According to r2SCAN+rVV10 with HSE06 band edges, Vac_Cu in chalcopyrite copper aluminum telluride has a transition level ε(0/-1) measured from the VBM of 0.06 eV and a transition level ε(0/-1) measured down from the CBM of 2.21 eV. At the r2SCAN with HSE06 band edges level, La_Hg in Hg2CdZnS4 (I-42m) shows a transition level ε(+1/0) measured from the VBM of 1.36 eV and a transition level ε(+1/0) measured down from the CBM of 0.01 eV. According to r2SCAN with HSE06 band edges, N_Al in Al2(CN2)3 (R-3c) has a transition level ε(0/-1) measured from the VBM of 2.02 eV and a transition level ε(0/-1) measured down from the CBM of 2.15 eV. At the r2SCAN with HSE06 band edges level, Vac_O in hafnium tungstate (P213) (Wyckoff position 4a (0.48, 0.48, 0.48)) (remark: further charges may be stable) shows a transition level ε(+2/+1) measured from the VBM of 3.24 eV and a transition level ε(+2/+1) measured down from the CBM of 2.20 eV. At the r2SCAN with HSE06 band edges level, O_F in silver(I) fluorosulfate (P21) (Wyckoff position 2a (0.26, 0.12, 0.53)) (remark: further charges may be stable) shows a transition level ε(0/-1) measured from the VBM of 1.98 eV and a transition level ε(0/-1) measured down from the CBM of 2.41 eV. According to HSE06, H_i in magnesium thioaluminate (R-3m) has a transition level ε(+1/-1) measured from the VBM of 1.44 eV and a transition level ε(+1/-1) measured down from the CBM of 1.54 eV. At the HSE06 level, Cu_C in 4H-carborundum (Wyckoff position 2a (0, 0, 0.19)) (remark: further charges may be stable) shows a transition level ε(+3/+2) measured from the VBM of 1.29 eV, a transition level ε(+3/+2) measured down from the CBM of 1.85 eV, a transition level ε(+2/+1) measured from the VBM of 1.30 eV, a transition level ε(+2/+1) measured down from the CBM of 1.84 eV, a transition level ε(+1/0) measured from the VBM of 1.82 eV and a transition level ε(+1/0) measured down from the CBM of 1.33 eV. According to r2SCAN with HSE06 band edges, Mg_Al in ZnInAlO4 (Cmcm) (remark: further charges may be stable) has a transition level ε(0/-1) measured from the VBM of 1.39 eV and a transition level ε(0/-1) measured down from the CBM of 1.94 eV. At the HSE06 level, F_O in monoclinic zirconium oxide (P21/c) shows a transition level ε(+1/0) measured from the VBM of 5.07 eV and a transition level ε(+1/0) measured down from the CBM of 0.14 eV. At the HSE06 level, F_Te in CuIn3P2Te2 (P-4m2) shows a transition level ε(+1/0) measured from the VBM of 0.80 eV and a transition level ε(+1/0) measured down from the CBM of 0.00 eV. According to r2SCAN, Be on Hf's site in amorphous HfO2 (mean over sites) (remark: the same calculation in HSE06 failed its lab check; a learned potential made the glass) has a transition level ε(0/-1) measured from the VBM of 1.42 eV, a transition level ε(-1/-2) measured from the VBM of 0.65 eV and a transition level ε(0/-2) measured from the VBM of 1.03 eV. According to HSE06, Mg vacancy in MgHgSn2P4 (I-4) (remark: further charges may be stable) has a transition level ε(+2/+1) measured from the VBM of 0.58 eV, a transition level ε(+2/+1) measured down from the CBM of 0.77 eV, a transition level ε(+1/-2) measured from the VBM of 0.74 eV and a transition level ε(+1/-2) measured down from the CBM of 0.61 eV.